[r2SCAN] Ni3Cu3In2 in #47: mean Bader charge (Ni) = -0.22 e, mean Bader charge (Cu) = -0.09 e, mean Bader charge (In) = 0.46 e
[HSE06] zincblende silicon carbide, Mn-on-Si substitution: transition level above valence band (+1/0) = 1.16 eV, transition level below conduction band (+1/0) = 1.07 eV, transition level above valence band (0/-1) = 1.64 eV, transition level below conduction band (0/-1) = 0.59 eV, transition level above valence band (-1/-2) = 2.15 eV, transition level below conduction band (-1/-2) = 0.08 eV
[r2SCAN+rVV10] Rb2Sc2TiS6 in #12: energy above hull = 9 meV/atom, cohesive energy = 4.94 eV/atom, density = 3.07 g/cm³
[MACE-MPA-0 (machine-learned potential)] KBaTa2O6 in #225: bulk modulus = 168 GPa